Computed values

r2SCAN gives orthorhombic FeSeS (Pmn2_1, No. 31) (+0.75% shear deformation between [010] and [001]) an energy relative to the unstrained structure of 0.338 meV atom⁻¹ and a shear stress σ_s of 0.969 GPa.
PET-OMat-S (machine-learned potential) predicts that orthorhombic HfZr6In (Amm2, No. 38) (+1.6% uniaxial deformation along [001]) has an energy relative to the unstrained structure of 1.715 meV atom⁻¹ and a longitudinal stress in uniaxial tension (+) or compression (−) of 1.468 GPa.
PBEsol gives CoSb2-type iridium pernitride (-2.4% uniaxial deformation along [010]) an energy relative to the unstrained structure of 14.74 meV atom⁻¹ and a longitudinal stress in uniaxial tension (+) or compression (−) of -22.28 GPa.
r2SCAN gives tetragonal ordered InAs0.8Sb0.2 (I-4m2, No. 119) (+2.4% uniaxial deformation along [001]) an energy relative to the unstrained structure of 2.647 meV atom⁻¹ and a longitudinal stress in uniaxial tension (+) or compression (−) of 1.215 GPa.
PET-MAD-S 1.6 (machine-learned potential) predicts that trigonal CdZn5S4Se2 (P3m1, No. 156) (+2.25% shear deformation between [0001] and [11-20]) has an energy relative to the unstrained structure of 0.777 meV atom⁻¹ and a shear stress σ_s of 0.523 GPa.
optPBE-vdW gives ZnCd2C3N6 (C2/m) (+2% biaxial strain in the (010) plane) an energy relative to the unstrained structure of 6.084 meV atom⁻¹ and a mean in-plane stress σ_∥ (positive = tensile) of 3.856 GPa.
PET-OMAD-S (machine-learned potential) gives cubic Tl3VSe4 (I-43m, No. 217) ((111) biaxial strain, ε = +1.5%) an energy relative to the unstrained structure of 0.068 meV atom⁻¹ and a mean in-plane stress σ_∥ (positive = tensile) of 0.144 GPa.
PBEsol predicts that monoclinic Pb2O3 (lead sesquioxide) (P2_1/c, No. 14) (+2% uniaxial deformation along [100]) has an energy relative to the unstrained structure of 2.075 meV atom⁻¹ and a longitudinal stress in uniaxial tension (+) or compression (−) of 2.136 GPa.
PET-OMat-S (machine-learned potential) predicts that NaCl3 (R-3m) (-0.5% uniaxial strain along [1-100]) has an energy relative to the unstrained structure of -0.006 meV atom⁻¹ and a longitudinal stress in uniaxial tension (+) or compression (−) of 0.004 GPa.
MACE-MPA-0 (machine-learned potential) predicts that BaPbTa2O6 (P4/mmm) (+1% biaxial strain in the (001) plane) has an energy relative to the unstrained structure of 2.715 meV atom⁻¹ and a mean in-plane stress σ_∥ (positive = tensile) of 3.051 GPa.
SevenNet-l3i5 (machine-learned potential) predicts that monoclinic BaAg2SiS2Te2 (C2, No. 5) (ε_biax = +2.4% in the (001) plane, all other strains zero) has an energy relative to the unstrained structure of 5.538 meV atom⁻¹ and a mean in-plane stress σ_∥ (positive = tensile) of 1.258 GPa.
r2SCAN predicts that rhombohedral ZnGaAsS (R3m, No. 160) ((0001) biaxial strain, ε = +1.5%) has an energy relative to the unstrained structure of 4.572 meV atom⁻¹ and a mean in-plane stress σ_∥ (positive = tensile) of 2.375 GPa.
PET-OMAD-S (machine-learned potential) predicts that orthorhombic HfO2 (hafnium dioxide) (Pca2_1, No. 29) ([100] axis strained by +1%, remaining dimensions unchanged) has an energy relative to the unstrained structure of 1.257 meV atom⁻¹ and a longitudinal stress in uniaxial tension (+) or compression (−) of 3.651 GPa.
LDA predicts that hexagonal HgScAu2Si2 (P-6m2, No. 187) ((0001) biaxial strain, ε = +1.5%) (remark: doubtful) has an energy relative to the unstrained structure of 4.290 meV atom⁻¹.
r2SCAN predicts that trigonal InGa3P3Sb (P3m1, No. 156) ((11-20) biaxial strain, ε = +1.6%) has an energy relative to the unstrained structure of 5.221 meV atom⁻¹ and a mean in-plane stress σ_∥ (positive = tensile) of 2.218 GPa.
SevenNet-0 (machine-learned potential) gives AgCuZnGeTe4 (I-4) (-2% biaxial strain in the (001) plane) an energy relative to the unstrained structure of 2.483 meV atom⁻¹ and a mean in-plane stress σ_∥ (positive = tensile) of -0.657 GPa.